Computed values

According to r2SCAN with independent particles and HSEsol's gap, at long wavelengths, ZnAl3As3S (space group Pmn21) (gap: own, wavelength: 589, thickness: 500) has a static refractive index in the independent-particle approximation of 2.76 and a long-wavelength birefringence in the independent-particle approximation of 0.020.